Simulation summary

According to MACE-MPA-0 (machine-learned potential), CuPt-ordered In2AsSb (R3m, #160) has a volume of the unit cell (hexagonal axes) of 395.4 Å³ and a number of formula units Z of 3. At the r²SCAN level, tI32-BaGe3 shows a cell volume of 788.2 Å³, a number of atoms in the cell of 32 and a volume per atom of 24.63 Å³.